{"compound": "Ba8Bi6O21", "space_group": "P-1", "method": "HSE06", "computed VBM–CBM gap [eV]": 0.00}
{"compound": "rhombohedral ordered Hf0.5Ti0.5C", "space_group": "R-3m", "system": "(10-14) surface plane", "method": "RPBE", "carbon adsorption energy calculated with the RPBE functional [eV]": 2.05}
{"compound": "Sr4CaO5", "space_group": "I4/m", "system": "O vacancy, site 2b at 0 0 0.5, in the growth that favours it most", "method": "r2SCAN with HSE06 band edges", "remark": "further charges may be stable", "E_f(q = +2, EF = E_VBM) [eV]": -5.50, "E_f(q = +1, EF = E_VBM) [eV]": -3.06, "E_f(q = 0, EF = E_VBM) [eV]": 0.95}
{"compound": "tetragonal InAu2", "space_group": "I4/mmm", "method": "PBEsol", "wavenumber of the lowest-lying optical phonon at the Brillouin zone centre (negative if imaginary) [1/cm]": 83.24, "phonon-limited basal-plane resistivity at 300 K [uOhm cm]": 7.787, "phonon-limited resistivity along the c axis at 300 K [uOhm cm]": 8.194, "electron-phonon mass enhancement parameter λ": 0.426, "electron mean free path λ (300 K) [nm]": 12.45}
{"compound": "tetragonal Ag2CuCoBa4N2", "space_group": "I4/mmm", "method": "PBEsol", "wavenumber of the lowest-lying optical phonon at the Brillouin zone centre (negative if imaginary) [1/cm]": -29.70}
{"compound": "trigonal Rb3As2Cl9", "space_group": "P-3m1", "method": "r2SCAN+rVV10", "electric field gradient Vzz at As [×10²¹ V/m²]": -3.95, "EFG asymmetry parameter η at the As site": 0.00, "size of the As NMR quadrupolar coupling CQ [MHz]": 29.7, "highest nuclear quadrupole resonance frequency of arsenic [MHz]": 14.9}
{"compound": "ReSi on 3C-SiC(001)", "method": "r2SCAN with HSE06 band edges", "remark": "this method failed its lab check", "n-type Schottky barrier height [eV]": 0.53, "p-type Schottky barrier height [eV]": 1.69}
{"compound": "tetragonal In2Ir3Ta", "space_group": "P4/mmm", "method": "r²SCAN", "spectral width of the hyperbolic regime [eV]": 0.00, "interband ε2 averaged over 800–2500 nm": 24}
{"compound": "monoclinic PdCaCl5", "space_group": "C2/c", "method": "SevenNet-0 (machine-learned potential)", "remark": "without LO-TO splitting", "maximum zone-center phonon frequency (no LO-TO splitting) [1/cm]": 352}
{"compound": "monoclinic Ga2Te2S", "space_group": "Cc", "system": "temperature: 300 K", "method": "r2SCAN+rVV10", "third-order force as a percentage of the second-order force for classical thermal displacements": 19, "percentage share of four-phonon interactions in the scattering of heat-conducting phonons": 11, "percentage contribution of tunneling to thermal conductivity": 1}
{"compound": "monoclinic ZrO2", "space_group": "P21/c", "system": "-4.5% uniaxial strain along [001], other dimensions held", "method": "PBEsol", "computed VBM–CBM gap [eV]": 3.93, "lab value": "unstrained ZrO2 (monoclinic, P21/c): band gap = 5.83 eV (direct)"}
{"compound": "orthorhombic TaCuRb2Se4", "space_group": "Fddd", "system": "missing Ta atom (v_Ta)", "method": "r2SCAN+rVV10 with HSE06 band edges", "remark": "further charges may be stable", "full width at half maximum of the emission band at 300 K for hole capture at charge -1 [eV]": 0.29}
{"compound": "cubic RuAlBa2O6", "space_group": "Fm-3m", "method": "r2SCAN + SOC", "orbital magnetic moment of oxygen with spins along c [μB]": 0.003, "O orbital moment for magnetization along the a axis [μB]": 0.003}
{"compound": "orthorhombic Nb3KO8", "space_group": "Cmcm", "system": "substitutional Ba on the K site (Ba_K), at the chemical potential limit most favorable to the defect", "method": "r2SCAN with HSE06 band edges", "remark": "further charges may be stable", "E_f(q = +1, EF = E_VBM) [eV]": -3.62}
{"compound": "VCo", "space_group": "Cmmm", "method": "AM05", "average DOS within approximately ±0.4 eV of the Fermi level [states/eV per atom]": 1.198}
{"compound": "Li2CuAs", "space_group": "P63/mmc", "system": "(10-10) surface, ending in half a plane of Cu over Li2As", "method": "r²SCAN", "directionally averaged tensile surface stress [N/m]": -0.1}
{"compound": "tetragonal PdNiHf8", "space_group": "P4/mmm", "system": "under uniaxial strain of -2% in the [110] direction", "method": "r²SCAN", "mean transverse strain ε_trans [%]": 0.786}
{"compound": "rhombohedral Cr3Zr", "space_group": "R-3m", "method": "r²SCAN", "d(log moment)/d(log volume)": 1.63, "bulk modulus of elasticity [GPa]": 84.5}
{"compound": "cubic Fe2La", "space_group": "Fd-3m", "method": "HSE06", "computed VBM–CBM gap [eV]": 0.00}
{"compound": "KMgIrH6", "space_group": "P312", "method": "r²SCAN", "hole effective mass in the ab plane [m0]": 14}
{"compound": "WSe2 on HfSSe", "method": "r2SCAN+rVV10", "binding energy per unit area [meV Å⁻²]": 15.7, "separation between the two sheets [Å]": 3.51, "interfacial dipole [eV]": -0.0671}
{"compound": "hexagonal Cu3SeS", "space_group": "P63mc", "method": "r²SCAN", "D(EF) [per eV per atom]": 0.57}
{"compound": "Ruddlesden-Popper Ba2ZrO4", "space_group": "I4/mmm", "method": "r²SCAN", "misfit strain for the best symmetry-preserving match to Ge(001) [%]": 4.4, "minimum matching area on Ge(001) within 2% lattice mismatch [Å²]": 145, "lattice mismatch strain with Ge(001) for the best simple match that retains symmetry [%]": 4.4, "lattice mismatch strain with Ge(001) at the best simple match [%]": 4.4}
{"compound": "NdMnAsO", "space_group": "P4/nmm", "method": "r²SCAN", "electron effective mass [m0]": 3.50}